Q: What does r2SCAN with HSE06 band edges give for the O self-interstitial in O$_6$Sr$_3$W (R$\bar{3}$) (in the growth limit that most favours this defect)?
A: The formation energy with Fermi level in mid gap is 1.70 eV.

Q: What does r2SCAN+rVV10 with HSE06 band edges give for a substitutional Cl impurity at the Se site in SbSe$_2$ (C2/m) (4i, frac. coords. 0.35 0 0.4, growth conditions minimizing the defect's E$_{form}$) (remark: further charges may be stable)?
A: The formation energy with Fermi level in mid gap is 0.47 eV.

Q: What does r2SCAN+rVV10 with HSE06 band edges give for a missing H atom in C$_2$H$_9$BKN (P2$_1$/c) (Wyckoff 4e, x = 0.1, y = 0.54, z = 0.23, equilibrated with the competing phases the compound would decompose into) (remark: further charges may be stable)?
A: The formation energy with Fermi level in mid gap is 1.45 eV.

Q: What does r2SCAN with HSE06 band edges give for a substitutional Cu impurity at the Be site in wurtzite BeO (P6$_3$mc) (in the growth limit that most favours this defect)?
A: The formation energy with Fermi level in mid gap is 1.35 eV.

Task: estimate the r2SCAN with HSE06 band edges result for a substitutional Pr impurity at the Bi site in Bi$_2$O$_7$Pt$_2$ (Fd$\bar{3}$m) (at the chemical potentials of the host's decomposition phases).
Answer: formation energy with Fermi level in mid gap 0.01 eV

Task: estimate the r2SCAN+rVV10 with HSE06 band edges result for a substitutional Si impurity at the Al site in AlGaSb$_2$ (I$\bar{4}$2d) (in the growth limit that most favours this defect).
Answer: formation energy with Fermi level in mid gap 0.89 eV

Task: estimate the r2SCAN+rVV10 with HSE06 band edges result for interstitial H in SrIn2S4 (Fddd) (in the growth that favours it most).
Answer: formation energy with Fermi level in mid gap 1.23 eV

Task: estimate the r2SCAN+rVV10 with HSE06 band edges result for a Hg antisite on the Te site in Hg$_3$MgTe$_4$ (P$\bar{4}$3m) (in the growth limit that most favours this defect).
Answer: formation energy with Fermi level in mid gap 1.03 eV

Q: What does r2SCAN+rVV10 with HSE06 band edges give for Br at the S position in MgPSeS$_{2}$ (C2/m, no. 12) (in the growth limit that most favours this defect)?
A: The formation energy with Fermi level in mid gap is 1.53 eV.

Task: estimate the r2SCAN+rVV10 with HSE06 band edges result for interstitial H in Mg$_4$Se$_3$Te (R3m) (in the growth limit that most favours this defect) (remark: further charges may be stable).
Answer: formation energy with Fermi level in mid gap 1.61 eV

Q: What does r2SCAN with HSE06 band edges give for interstitial H in HgMgS$_2$ (P3m1) (in the growth limit that most favours this defect)?
A: The formation energy with Fermi level in mid gap is 0.93 eV.

Q: What does r2SCAN+rVV10 with HSE06 band edges give for interstitial H in zinc blende AsIn (in the growth limit that most favours this defect)?
A: The formation energy with Fermi level in mid gap is 1.42 eV.

Q: What does r2SCAN with HSE06 band edges give for Zn on S's site in MgZnS2 (Pmc21) (site 2a at 0 0.17 0.39, in the growth that favours it most) (remark: further charges may be stable)?
A: The formation energy with Fermi level in mid gap is 2.81 eV.

Task: estimate the r2SCAN with HSE06 band edges result for a substitutional N impurity at the S site in chalcopyrite AgGaS$_2$ (I$\bar{4}$2d) (in the growth limit that most favours this defect).
Answer: formation energy with Fermi level in mid gap 2.40 eV

Q: What does r2SCAN+rVV10 with HSE06 band edges give for Sc on Sb's site in ScSbSe3 (R3m) (in the growth that favours it most)?
A: The formation energy with Fermi level in mid gap is 0.05 eV.

Task: estimate the r2SCAN+rVV10 with HSE06 band edges result for a substitutional F impurity at the Se site in CuSe$_3$ThTl (Cmcm) (Wyckoff site 8f, x = 0, y = 0.37, z = 0.57, optimal growth conditions for forming this defect).
Answer: formation energy with Fermi level in mid gap 1.27 eV

Q: What does r2SCAN with HSE06 band edges give for F on O's site in 2H-BaNiO3 (P63/mmc) (in the growth that favours it most) (remark: further charges may be stable)?
A: The formation energy with Fermi level in mid gap is 0.77 eV.

Task: estimate the r2SCAN+rVV10 with HSE06 band edges result for a substitutional Si impurity at the Ga site in CuAu-I-type AsGa$_2$Sb (in the growth limit that most favours this defect).
Answer: formation energy with Fermi level in mid gap 0.59 eV

Q: What does r2SCAN+rVV10 with HSE06 band edges give for a substitutional F impurity at the S site in Ag$_2$S$_2$SeSn (Cmc2$_1$) (in the growth limit that most favours this defect)?
A: The formation energy with Fermi level in mid gap is 0.88 eV.

Q: What does r2SCAN+rVV10 with HSE06 band edges give for a substitutional Co impurity at the W site in 2H-Se$_2$W (P6$_3$/mmc) (in the growth limit that most favours this defect)?
A: The formation energy with Fermi level in mid gap is 2.37 eV.

Task: estimate the r2SCAN+rVV10 with HSE06 band edges result for a substitutional N impurity at the Se site in kawazulite (Bi$_2$SeTe$_2$) (in the growth limit that most favours this defect).
Answer: formation energy with Fermi level in mid gap 3.46 eV

Task: estimate the r2SCAN with HSE06 band edges result for the Cu self-interstitial in CuLaS$_2$ (P2$_1$/c) (in the growth limit that most favours this defect).
Answer: formation energy with Fermi level in mid gap 0.73 eV

Q: What does r2SCAN with HSE06 band edges give for a substitutional N impurity at the O site in Nd$_2$O$_5$S$_2$Ti$_2$ (I4/mmm) (8g (0, 0.5, 0.1), in the defect's most favourable growth limit)?
A: The formation energy with Fermi level in mid gap is 1.33 eV.

Q: What does r2SCAN with HSE06 band edges give for N on O's site in Ca5(BO3)3F (Cm) (site 4b at 0.43 0.23 0.24, in the growth that favours it most)?
A: The formation energy with Fermi level in mid gap is 1.82 eV.